compound  symmetry  case  experiment  method  remark  result
C2GaTi4  Cmcm  -  -  r2SCAN meta-GGA  -  formation energy relative to the convex hull 36 meV/atom; cohesive energy 6.06 eV atom⁻¹; density of states at the Fermi level 0.50 per eV per atom; bare Sommerfeld coefficient 8.26 mJ/(mol K²); volumetric mass density 5.21 g cm⁻³
a-Ge0.2As0.2Te0.27Se0.33  -  -  -  r²SCAN+rVV10  a learned potential made the glass  vibrational entropy at 300 K 5.12 k_B per atom; zero-point energy 25.1 meV/atom
NiTaTi  Fmmm  -  -  r2SCAN meta-GGA  -  formation energy relative to the convex hull 7 meV/atom; cohesive energy 6.03 eV atom⁻¹; density of states at the Fermi level 1.00 per eV per atom; bare Sommerfeld coefficient 7.08 mJ/(mol K²); volumetric mass density 10.59 g cm⁻³; E_form (SOC) -0.266 eV atom⁻¹
CoNiRh  P21/m  -  -  r2SCAN meta-GGA  -  formation energy relative to the convex hull 41 meV/atom; cohesive energy 4.92 eV atom⁻¹; density of states at the Fermi level 0.94 per eV per atom; bare Sommerfeld coefficient 6.63 mJ/(mol K²); volumetric mass density 10.22 g cm⁻³
Co3Ni2Ir6  P-1  -  -  r2SCAN meta-GGA  -  formation energy relative to the convex hull 50 meV/atom; cohesive energy 5.98 eV atom⁻¹; density of states at the Fermi level 0.90 per eV per atom; bare Sommerfeld coefficient 23.3 mJ/(mol K²); volumetric mass density 17 g cm⁻³; E_form (SOC) 0.030 eV atom⁻¹
2H-NbS2  P63/mmc  +1.2% biaxial strain in the (0001) plane  unstrained NbS2 (2H, P63/mmc): Sommerfeld coefficient 18 mJ/(mol K²) (approximate value)  PBEsol+DMFT  -  electronic specific-heat coefficient γ 8.556 mJ/(mol K²)
F2Mn3O4Si  Pnma  -  -  r²SCAN+U  -  vibrational entropy at 50 K 12 J/(mol K); vibrational entropy at 100 K 51 J/(mol K); vibrational entropy at 200 K 136 J/(mol K); vibrational entropy at 298 K 207 J/(mol K); vibrational entropy at 600 K 356 J/(mol K); vibrational entropy at 1000 K 477 J/(mol K)
Cu5Pd5Y2  Pmmm  -  -  r2SCAN meta-GGA  -  formation energy relative to the convex hull 84 meV/atom; cohesive energy 4.47 eV atom⁻¹; density of states at the Fermi level 0.34 per eV per atom; bare Sommerfeld coefficient 9.6 mJ/(mol K²); volumetric mass density 8.81 g cm⁻³
P5Pr  P21/m  -  -  r2SCAN meta-GGA  -  isochoric heat capacity CV at T = 50 K 28.2 J/(mol K); isochoric heat capacity CV at T = 100 K 64.8 J/(mol K); isochoric heat capacity CV at T = 200 K 109.2 J/(mol K); isochoric heat capacity CV at T = 298 K 127.8 J/(mol K); isochoric heat capacity CV at T = 600 K 143.4 J/(mol K); isochoric heat capacity CV at T = 1000 K 147.6 J/(mol K)
BaY2O4  Pnma  -  -  a learned potential, harmonic, on a structure that the potential relaxed and DFT didn't  -  upper-to-lower edge frequency ratio of the lowest phonon band gap (machine-learning potential, 1 if no gap) 1.05; MLIP zero-point energy E_ZPE 52.8 meV/atom; S_vib (298 K, MLIP) 160.3 J/(mol K)
NTiY  P4/nmm  -  -  PBEsol+DMFT  -  electronic specific-heat coefficient γ 6.603 mJ/(mol K²)
L12 TiPt3  Pm-3m  -2% uniaxial strain along [111]  -  PBEsol+DMFT  -  electronic specific-heat coefficient γ 3.164 mJ/(mol K²)
B2MgRh5Ti2  P4/mbm  -  -  r2SCAN meta-GGA  -  formation energy relative to the convex hull 47 meV/atom; cohesive energy 5.80 eV atom⁻¹; density of states at the Fermi level 0.26 per eV per atom; bare Sommerfeld coefficient 6.0 mJ/(mol K²); volumetric mass density 8.55 g cm⁻³
O4Sn3  P21/c  -  -  r²SCAN+rVV10  -  vibrational entropy at 50 K 16.1 J/(mol K); vibrational entropy at 100 K 50.4 J/(mol K); vibrational entropy at 200 K 114.1 J/(mol K); vibrational entropy at 298 K 164.5 J/(mol K); vibrational entropy at 600 K 271.6 J/(mol K); vibrational entropy at 1000 K 357.7 J/(mol K)
Al3Mn  P42/mnm  +0.8% biaxial strain in the (001) plane  -  PBEsol+DMFT  -  electronic specific-heat coefficient γ 16.448 mJ/(mol K²)
O3VZn  Cmcm  -  -  r²SCAN+U  -  vibrational entropy at 50 K 7.0 J/(mol K); vibrational entropy at 100 K 25.5 J/(mol K); vibrational entropy at 200 K 65.0 J/(mol K); vibrational entropy at 298 K 99.0 J/(mol K); vibrational entropy at 600 K 173.0 J/(mol K); vibrational entropy at 1000 K 233.0 J/(mol K)
Ru2AuAl3  P4/mmm  (110) surface, 4.3 Å film  -  PBEsol+DMFT  -  electronic specific-heat coefficient γ 17.142 mJ/(mol K²)
Al7Rh  Fm-3m  -  -  r2SCAN meta-GGA  -  formation energy relative to the convex hull 104 meV/atom; cohesive energy 4.07 eV atom⁻¹; density of states at the Fermi level 0.38 per eV per atom; bare Sommerfeld coefficient 7.12 mJ/(mol K²); volumetric mass density 4.02 g cm⁻³
ordered Ba0.5Sr0.5Ag  Amm2  -  -  r2SCAN meta-GGA  -  formation energy relative to the convex hull 8 meV/atom; cohesive energy 2.66 eV atom⁻¹; density of states at the Fermi level 0.68 per eV per atom; bare Sommerfeld coefficient 3.20 mJ/(mol K²); volumetric mass density 5.37 g cm⁻³
CaLa2Se6Zr  P21/c  -  -  PET-MAD, harmonic, on a structure that the potential relaxed and DFT didn't  -  upper-to-lower edge frequency ratio of the lowest phonon band gap (machine-learning potential, 1 if no gap) 1; MLIP zero-point energy E_ZPE 24.0 meV/atom; S_vib (298 K, MLIP) 399 J/(mol K)
Ta3V  P2/m  -  -  PBEsol+DMFT  -  electronic specific-heat coefficient γ 17.792 mJ/(mol K²)
SiTi3  Cmcm  -  -  PBEsol+DMFT  -  electronic specific-heat coefficient γ 8.912 mJ/(mol K²)
Fe4O11Sr4  Cmmm  -  -  r²SCAN+U  -  isochoric heat capacity CV at T = 50 K 61 J/(mol K); isochoric heat capacity CV at T = 100 K 175 J/(mol K); isochoric heat capacity CV at T = 200 K 321 J/(mol K); isochoric heat capacity CV at T = 298 K 388 J/(mol K); isochoric heat capacity CV at T = 600 K 448 J/(mol K); isochoric heat capacity CV at T = 1000 K 464 J/(mol K)
GeO7Sc2Ti  Cm  -  -  r2SCAN meta-GGA  -  isotropically averaged linear thermal expansion coefficient (TEC) at 300 K 2.389 ×10⁻⁶ K⁻¹; mean Gruneisen parameter ⟨γ⟩ (300 K) 0.438; Cp (300 K) 201.0 J/(mol K); entropy (298.15 K) 190.7 J/(mol K)